| formula | symmetry | method | Sommerfeld coefficient γ (r2SCAN, SOC-corrected where applicable) [mJ/(mol K²)] |
|---|---|---|---|
| SiTc | P2<sub>1</sub>3 | r2SCAN with the coupling to phonons | 4.76 |